Simulation summary

NaCl-type plutonium monophosphide | r²SCAN | E_above_hull: 0.0 meV atom⁻¹ | E<sub>coh</sub>: 4.80 eV atom⁻¹ | density ρ: 9.74 g/cm3 | heat of formation with spin-orbit effects included: -1.514 eV atom⁻¹ [lab value: density 9.87 g/cm³ (fcc), formation enthalpy -318 kJ/mol (298 K)]
FeSnF6 (C2/m) | r²SCAN+U | E_above_hull: 14 meV atom⁻¹ | density ρ: 3.82 g/cm3 | heat of formation with spin-orbit effects included: -2.658 eV atom⁻¹
CsRb<sub>2</sub>AgF<sub>4</sub> (Cmcm, #63) | r²SCAN | E_above_hull: 44 meV atom⁻¹ | E<sub>coh</sub>: 3.48 eV atom⁻¹ | density ρ: 4.48 g/cm3
Tl<sub>6</sub>HgBr<sub>8</sub> (R-3, #148) | r²SCAN+rVV10 | E_above_hull: 42 meV atom⁻¹ | E<sub>coh</sub>: 2.63 eV atom⁻¹ | density ρ: 6.75 g/cm3 | heat of formation with spin-orbit effects included: -0.776 eV atom⁻¹